First-principles data

Compound & Space group & System & measured & Functional & Result \\
\hline
TlCl & Cmcm & - & TlCl (Pm-3m): smallest direct gap = 3.42 eV, band gap = 3.22 eV (indirect) & HSE06 & theoretical E$_{g}$^dir 3.05 eV; theoretical fundamental gap including spin–orbit effects 2.79 eV; theoretical minimum direct band gap with spin-orbit coupling 2.87 eV \\
NiCo$_{3}$ & #139 & uniaxially strained by +2% along [110] & - & LDA & theoretical E$_{g}$ 0.00 eV \\